Calculated properties

Compound  Space group  Functional  Cell volume [Å³]  Number of formula units Z  Volume per atom [Å³]
HgN<sub>2</sub>O<sub>6</sub>  Ccce  r2SCAN+D4  393.5  4  10.93